Simulation summary

[SevenNet-l3i5 (machine-learned potential)] ordered Ge₀.₁Sn₀.₉ in R3m: unit cell volume (hexagonal axes) = 1050 Å³, number of atoms in the cell = 30
[MACE-MPA-0 (machine-learned potential)] intermetallic Ag₁₂Sn₂BiPb in I4/mmm: unit cell volume = 652.6 Å³, number of formula units Z = 2
[PBEsol] barium copper arsenide BaCuAs in P6₃/mmc: unit cell volume = 145.3 Å³, number of atoms in the cell = 6, volume per atom = 24.22 Å³
[r²SCAN] SrNbO₂N in P4mm: unit cell volume (5 atoms) = 70.20 Å³